We ran r2SCAN on RuSbAs (space group Pmn21) and found that its specific heat cv at 298 K is 0.234 J/(g K).

When ZnH2C4O4 (space group C2/c) is calculated with r2SCAN, the specific heat cv at 298 K is 0.767 J/(g K).

When cubic Cu2O(SeO3) is calculated with r2SCAN, the specific heat cv at 298 K is 0.503 J/(g K).

We ran r2SCAN on monoclinic Li3BN2 and found that its specific heat cv at 298 K is 1.68 J/(g K).